DFT results

[r²SCAN] FeCoNi₂ in I4̄m2 (remark: another spin order may be lower): net moment = 6.06 μB/formula unit
[RPBE] B2 MnPd in Pm3̄m (remark: not the ground state): net moment = 4.45 μB/formula unit
[r²SCAN+rVV10] boron oxide-I: net moment = 0.00 μB/formula unit
[r²SCAN+U] Ag₂MnF₆ in P3̄: net moment = 3.00 μB/formula unit
[r²SCAN] Ca5Ir in Pnma: net moment = 0.00 μB/formula unit
[r²SCAN+rVV10] Ba₂CaP₂ in P2₁/c: net moment = 0.00 μB/formula unit
[GGA-PBE] Sr3Co8Tl2Sn in Pnnm (remark: another spin order may be lower): net moment = 11.14 μB/formula unit
[GGA-PBEsol] Cu₂InO₄ in I4₁/a: net moment = 0.33 μB/formula unit
[BEEF-vdW] MnMoCo₆Ga₄ in I4/mmm (remark: another spin order may be lower): net moment = 7.75 μB/formula unit
[PBEsol+SOC] FeCuZn₆ in P4/mmm (remark: not the ground state): net moment = 1.85 μB/formula unit
[r²SCAN+U] elpasolite Rb₂NaCrF₆: net moment = 3.0 μB/formula unit
[r²SCAN] Mg₄RhPt₆Si₆ in Im3̄m: net moment = 0.00 μB/formula unit
[r²SCAN] SrCa₂O₃ in Fddd: net moment = 0.00 μB/formula unit
[DFT-LDA] Co₂Ni₂Cu₃ in Imm2 (remark: another spin order may be lower): net moment = 3.92 μB/formula unit
[r²SCAN+U] Ca₂LuWO₆ in C2/m: net moment = 0.00 μB/formula unit
[r²SCAN] Ti₂Si₂O₇ in C2/m: net moment = 0.00 μB/formula unit
[EV93] TiMn₂O₆ in P3̄1m (remark: not the ground state): net moment = 6.00 μB/formula unit
[r²SCAN] LiMg₃Co₄Mn₈S₁₆ in P4̄m2: net moment = 27.00 μB/formula unit
[r²SCAN+rVV10] BaIn2Te4 in Cccm: net moment = 0.00 μB/formula unit
[r²SCAN+U] MnOF in P4₁2₁2: net moment = 4.00 μB/formula unit
[r²SCAN] Tm₃Bi₁₃O₂₄ in R3 (remark: 4f moments left out): net moment = 0.00 μB/formula unit
[r²SCAN+U+rVV10] TlMnBr₆ in C2/m: net moment = 0.00 μB/formula unit
[HSE] Li₂CdGeTe₄ in I4̄2m: net moment = 0.00 μB/formula unit
[r²SCAN] Cs2PaF7 in Pmmn: net moment = 0.00 μB/formula unit